With HSE, we obtain for Rb₂KAlF₆ (I4̄, tetragonal) a unit-cell volume of 345.2 Å³, a number of formula units Z of 2 and a volume per atom of 17.26 Å³. Calculations on Ba₂Ti₆O₁₁N₂ (Cm, monoclinic) with r²SCAN yield a unit-cell volume of 539.7 Å³, a number of formula units Z of 2 and a volume per atom of 12.85 Å³. With GGA-PBEsol, we obtain for HfZr3O8 (Amm2) a unit-cell volume (24 atoms) of 264.5 Å³ and a volume per atom of 11.02 Å³. With GGA-PBEsol, we obtain for Nb₆SnBi (Pm3̄, cubic) a unit-cell volume of 147.6 Å³ and a number of formula units Z of 1. With r²SCAN, we obtain for ThUPt₃Au (P4̄m2, tetragonal) a unit-cell volume of 251.8 Å³, a number of atoms in the cell of 12 and a volume per atom of 20.98 Å³. Calculations on Sr4WSnO8 (P4/mmm) with SCAN yield a unit-cell volume of 201.5 Å³, a number of atoms in the cell of 14 and a volume per atom of 14.39 Å³. With GGA-PBEsol, we obtain for Pd2Ni2GeSi3 (Pm) a unit-cell volume (8 atoms) of 108.7 Å³. With r2SCAN+rVV10, we obtain for RbPt2RhS6 (P-31m) a unit-cell volume (10 atoms) of 251.9 Å³. Calculations on SrMg₂RuH₈ (P3̄m1, trigonal) with r²SCAN yield a unit-cell volume (Z = 1) of 122.5 Å³ and a volume per atom of 10.21 Å³. Calculations on C₄H₇BrINS₂ (Cc, monoclinic) with rVV10 yield a unit-cell volume of 889.3 Å³, a number of formula units Z of 4 and a volume per atom of 13.89 Å³. Calculations on Gd₂Si₂O₇ (P2₁/c, monoclinic) with r²SCAN yield a unit-cell volume of 521.8 Å³, a number of formula units Z of 4 and a volume per atom of 11.86 Å³. With r²SCAN, we obtain for Ti₂Ga (Immm, orthorhombic) a unit-cell volume (6 atoms) of 96.42 Å³. Calculations on W₂MoSi₆ (Fmmm, orthorhombic) with GGA-PBE yield a unit-cell volume (Z = 4) of 491.4 Å³. With r2SCAN+rVV10, we obtain for WO₂ (Pbcn, orthorhombic) a unit-cell volume of 130.1 Å³ and a number of atoms in the cell of 12. With PET-OMat-S (machine-learned potential), we obtain for GaAl3As3Sb (R3m) a unit-cell volume (hexagonal axes) of 604.6 Å³ and a number of formula units Z of 3. With GGA-PBE, we obtain for ThCu2 (P6/mmm) a unit-cell volume (Z = 1) of 58.50 Å³. Calculations on half-Heusler ZrCoSb (F-43m) with r2SCAN+rVV10 yield a unit-cell volume of 221.2 Å³ and a number of formula units Z of 4. Calculations on TiO2 (P3221) with SevenNet-l3i5 (machine-learned potential) yield a unit-cell volume (Z = 3) of 181.8 Å³. Calculations on CaCo₂B₂N (I4/mmm, tetragonal) with PET-OMat-S (machine-learned potential) yield a unit-cell volume of 125.5 Å³, a number of atoms in the cell of 12 and a volume per atom of 10.46 Å³. Calculations on Ir2CuZn (P4mm) with GGA-PBEsol yield a unit-cell volume (4 atoms) of 53.09 Å³ and a volume per atom of 13.27 Å³. Calculations on FeN (P6₃mc, hexagonal) with r²SCAN yield a unit-cell volume of 44.24 Å³ and a number of atoms in the cell of 4. With r2SCAN+U, we obtain for Mg₆FeO₈ (Fm3̄m, cubic) a unit-cell volume of 582.0 Å³ and a number of atoms in the cell of 60. Calculations on NaScO2 (P63/mmc) with r²SCAN yield a unit-cell volume (Z = 2) of 94.28 Å³. Calculations on BaSiH₆ (R3̄m, rhombohedral) with r2SCAN+rVV10 yield a unit-cell volume (hexagonal axes) of 262.8 Å³ and a number of atoms in the cell of 24. With r2SCAN+rVV10, we obtain for Ba₃CoO₆ (C2/m, monoclinic) a unit-cell volume (Z = 2) of 310.9 Å³. Calculations on Ca₂Os₃B₅ (C2, monoclinic) with GGA-PBE yield a unit-cell volume of 283.0 Å³, a number of atoms in the cell of 20 and a volume per atom of 14.15 Å³. Calculations on Zr₃Pt₃ZnGa₂ (Amm2, orthorhombic) with GGA-PBEsol yield a unit-cell volume (Z = 2) of 308.9 Å³. With rVV10, we obtain for Sn4SSe6Te (P3m1) a unit-cell volume of 328.1 Å³ and a number of atoms in the cell of 12. With rigid-ion Morse (force field), we obtain for BaCa2MgSi2O8 (P-3) a unit-cell volume of 177.4 Å³, a number of formula units Z of 1 and a volume per atom of 12.67 Å³. Calculations on RbSnSb (R3m, rhombohedral) with vdW-DF2 yield a unit-cell volume (hexagonal axes) of 391.2 Å³ and a number of atoms in the cell of 9. Calculations on MgPd₂As (Fm3̄m, cubic) with GGA-PBEsol yield a unit-cell volume of 246.3 Å³, a number of formula units Z of 4 and a volume per atom of 15.39 Å³. With GFN1-xTB (tight binding), we obtain for Ga₃NO₃ (P6₃/m, hexagonal) a unit-cell volume (Z = 2) of 196.7 Å³.